Simulation summary

Crystal & Symmetry & Case & Method & Remark & Result \\
\hline
hexagonal Mn₃Si (trimanganese silicide) & P6₃/mmc & fixed Mn₃Ge cell & HISS & - & magnetization M 2.61 Bohr magnetons per atom \\
trigonal Fe₂MoO₉Sr₃ & P3̄m1 & - & r2SCAN+U & has imaginary modes; without LO-TO splitting & maximum zone-center phonon frequency (no LO-TO splitting) 826 1/cm \\
trigonal Ca₂GaIn₃ & P3m1 & - & DFT (r2SCAN) & - & real part of the relative permittivity at 633 nm 7.9; imaginary dielectric function ε_2(633 nm) 63 \\
MnPd6Au5 & Cmmm & - & DFT (r2SCAN) & - & maximum sphere-projected spin moment 4.25 μB \\
Nb2Co2Ga & P4/mbm & - & DFT (r2SCAN) & - & average volume of niobium atoms by Bader partitioning 13.9 Å³; average volume of cobalt atoms by Bader partitioning 14.0 Å³; average volume of gallium atoms by Bader partitioning 16.2 Å³ \\
TaW & Fd-3m & (311) surface, 5.8 Å film & hybrid DFT (HSE06) & doubtful: it includes the strain energy of another functional's geometry & E_surf 3.74 J/m² \\
tetragonal Pt₂SmZn₂ & P4/mmm & - & MACE-MPA-0 (machine-learned potential) & - & formation energy from the elements -0.81 eV atom⁻¹ \\
monoclinic BrCl₃Sn₂ & C2/m & - & r2SCAN+rVV10 shifted to the HSE06 gap & - & threshold energy for direct absorption of 1 per micrometer 3.55 eV; theoretical absorption onset energy minus bandgap 0.28 eV; threshold energy for direct absorption of 10 per micrometer 4.28 eV; direct optical absorption coefficient α at λ = 589 nm 0.00 per μm; limiting efficiency of a 0.5-micrometre-thick solar cell based on the direct absorption spectrum 1.0 % \\
orthorhombic FeMo₃ & Cmmm & - & r2SCAN + spin-orbit coupling & - & Fe orbital moment for magnetization along the b axis 0.061 μB \\
orthorhombic FeRh₅V₂ & Pbam & - & DFT (r2SCAN) & - & theoretical band gap 0.00 eV \\
orthorhombic Cd₂MgSe₅Zn₂ & Imm2 & - & WC & - & harmonic mean of the directional hole effective masses 0.284 mₑ \\
rhombohedral Fr₄P₂Zn & R3̄m & - & r2SCAN+rVV10 & - & formation energy relative to the convex hull 0.0 meV/atom; mass density 5.53 g/cc; DFT+SOC formation energy -0.474 eV atom⁻¹ \\
monoclinic CrNaP₂S₆ & P2₁/c & - & DFT (r2SCAN) & - & formation energy from the elements -0.72 eV atom⁻¹ \\
monoclinic Ca₃MgZn₃ & C2/m & - & DFT (r2SCAN) & - & zz component of the Mg electric-field-gradient tensor in its principal axis system -0.54 ×10²¹ V/m²; electric field gradient asymmetry η at the magnesium nucleus 0.19; Mg NQCC (absolute value) 2.61 MHz; highest pure quadrupole resonance frequency of magnesium 0.777 MHz \\
Ti3Ni & Pm-3n & - & DFT (r2SCAN) & - & Ti 3d projected DOS at the Fermi level (states/eV per Ti atom) 0.90; Ni 3d projected DOS at the Fermi level (states/eV per Ni atom) 0.32 \\
tetragonal La₂O₂Te(101)/cubic SrF₂(111) & - & - & r2SCAN+rVV10 & - & W_sep 0.480 J/m²; minimum interfacial distance 2.60 Å; interface dipole -0.305 eV \\